Calculated properties

SnAl<sub>2</sub>O<sub>5</sub> in #2 | r2SCAN | bulk modulus B<sub>0</sub> 153 GPa
Pd<sub>4</sub>YAs<sub>2</sub> in #65 | r2SCAN | unscreened Drude ħω_p 4.54 eV | minimum unscreened plasma energy over polarizations 4.44 eV | lowest plasmon excitation energy 13.60 eV | plasmonic FOM (−Re ε/Im ε) at 633 nm 0.08 | α<sub>s</sub> (opaque sample) 42 % | visible transmittance T<sub>vis</sub> at a film thickness of 10 nm 29 %
Al<sub>3</sub>W<sub>6</sub>NbTa<sub>2</sub> in #71 | OFR2 (remark: doubtful: it includes the strain energy of another functional's geometry) | formation enthalpy 0.13 eV/atom
BiSr<sub>2</sub>I in #123, with the lattice vectors of Ca<sub>2</sub>BiI | PBEsol | C13 10.69 GPa | C33 161.4 GPa | C44 8.61 GPa | VRH Poisson's ratio 0.328
WFeCl<sub>6</sub> in #51, (011) surface | r2SCAN+U+rVV10 | surface ionization energy 7.04 eV
KAuTe in P63/mmc, (11-23) surface | r2SCAN (remark: perhaps lowered by a distortion) | E<sub>surf</sub> 0.25 J m⁻²
RuCo<sub>3</sub>Y<sub>2</sub> in #166 | r2SCAN | formation enthalpy -0.17 eV/atom
Sr<sub>2</sub>BaAs<sub>4</sub> in #43 | r2SCAN + spin-orbit coupling (remark: The undoped crystal's own electrons and holes change the coefficient by 10 μV/K or more up to 10¹⁸ per cm³ at 600 K and up to 10¹⁹ at 900 K, and the second set's often at heavier doping and lower temperature too. Those values, of which some even have their sign reversed, hang on the gap, and on giving electrons and holes the same relaxation time. r2SCAN usually makes a gap too narrow. HSE06 gives these bands a gap of 1.11 eV) | undoped electrical conductivity over relaxation time at 600 K 0.0042 ×10¹⁸ per Ω m s | undoped electrical conductivity over relaxation time at 900 K 0.094 ×10¹⁸ per Ω m s
Ga<sub>2</sub>NiPr in #65 | r2SCAN | phonon energy at which the cumulative resistivity at 77 K reaches 50% of its total 10 meV
Au(001) deposited on β-silicon nitride-structured Si<sub>3</sub>N<sub>4</sub>(0001) | r2SCAN+rVV10 | interface spacing 1.94 angstrom
C<sub>8</sub>H<sub>14</sub>B<sub>2</sub>F<sub>8</sub>N<sub>2</sub> in #14 | HSE06 | theoretical energy gap 4.59 eV
NbLi<sub>7</sub>O<sub>6</sub> in #146 | r2SCAN | maximum thickness-shear electromechanical coupling coefficient k² 7.0 % | thin-film piezo coefficient e31f (max.) 0.86 C/m² | maximum harvesting FOM (e<sub>31</sub>,f)²/(ε_0ε_r) 6.5 GPa
GaV<sub>5</sub> in #65 | r2SCAN + spin-orbit coupling | MAE density 0.037 MJ/m³
Cu<sub>2</sub>Pt<sub>3</sub>W in #123, (110) surface, film thickness 5.9 Å | MS-PBEl (remark: doubtful: it includes the strain energy of another functional's geometry) | E<sub>surf</sub> 2.41 J m⁻²
BiSc<sub>2</sub>NaO<sub>6</sub> in #146, P = 8 GPa | PBEsol | average volume per atom 12.0 Å^3/atom
Nd3Tl5 in Cmcm | r2SCAN | G-modulus 24.6 GPa | Young's modulus E 64.6 GPa | Poisson's ratio 0.31 | mass density 10.6 g/cc | K 57.7 GPa | universal anisotropy 0.10
ZrSSe in #11 | MS-PBEl (remark: doubtful: it includes the strain energy of another functional's geometry) | relative energy E<sub>rel</sub> (reference: P3m1 structure) 0.35 meV per atom
TiAl(101) deposited on IrO<sub>2</sub>(101) | r2SCAN+rVV10 (remark: this method failed its lab check) | ideal work of separation 5.28 J m⁻² | min(W<sub>sep</sub>, 2γ_metal) 4.09 J m⁻² | angle of contact 0 deg
BaNiGe in Pnma | r2SCAN | number of 5p electrons per barium atom in filled states 6.0 | occupied Ba 5p band center relative to the Fermi level -13.89 eV | number of 3d electrons per nickel atom in filled states 8.9 | occupied Ni 3d band center relative to the Fermi level -1.84 eV | number of 4s electrons per germanium atom in filled states 1.6 | occupied Ge 4s band center relative to the Fermi level -8.48 eV
GaLiI<sub>3</sub> in #11 | r2SCAN+rVV10 | average on-site force constant of Li 15 N/m | average on-site force constant of Ga 138 N/m | average on-site force constant of I 57 N/m
IrSnSrO<sub>6</sub> in #163 | r2SCAN | elastic constant C<sub>11</sub> 209 GPa | elastic constant C<sub>12</sub> 110 GPa | elastic constant C<sub>13</sub> 60.0 GPa | elastic constant C<sub>33</sub> 96.5 GPa | elastic constant C<sub>44</sub> 41.5 GPa | elastic constant C<sub>15</sub> 14.1 GPa
ZnIrRh<sub>3</sub> in #12 | r2SCAN | theoretical energy gap including spin-orbit interaction 0.00 eV
Tl2S in P31m | HSE06 | theoretical energy gap 1.35 eV [lab value: Tl2S (R-3): band gap 1.2 eV]
BeCN<sub>2</sub> in #119, lithium in an interstitial position, reservoirs: phases into which the host would decompose | r2SCAN with HSE06 band edges (remark: further charges may be stable) | formation energy with the Fermi level at midgap 2.20 eV
MoSiGe in P3212 | r2SCAN | lowest q = 0 optical phonon frequency ν<sub>opt</sub> (minus sign if imaginary) 154.2 cm⁻¹
Mg<sub>3</sub>Se<sub>2</sub>S in #71, at 300 kelvin | r2SCAN | third-order anharmonic force in classically sampled thermal configurations as a percent of the harmonic force 19 | 100 × τ<sub>4ph</sub>⁻¹/τ<sub>total</sub>⁻¹ for heat-carrying modes 11 | percentage of κ<sub>lat</sub> carried by phonon coherences 4
Tb₂NiRh₂ in Cmce | r2SCAN | formation enthalpy -0.71 eV/atom
magnesium tetraboride in #62 | AM05 | formation enthalpy -0.12 eV/atom [lab value: formation enthalpy -105.1 kJ/mol (298 K)]
Sn<sub>2</sub>AuAgTe<sub>4</sub> in #10 | r2SCAN+rVV10 | ⟨ε<sub>2</sub>^inter⟩ (800–2500 nm) 18
ZnNi2Ga in P4/mmm | PBEsol (remark: without LO-TO splitting) | highest-frequency Γ mode without LO–TO splitting 235 cm⁻¹
AlInSc<sub>4</sub>N<sub>2</sub> in #187 | r2SCAN | reflectivity (450 nm) 44 % | reflectivity (550 nm) 49 % | reflectivity (633 nm) 47 % | reflectivity (650 nm) 47 %
ZnF<sub>2</sub>·2H<sub>2</sub>O in #12 | r2SCAN+rVV10 | closest O–H contact distance 0.98 angstrom | closest H–F contact distance 1.69 angstrom | closest Zn–O contact distance 2.00 angstrom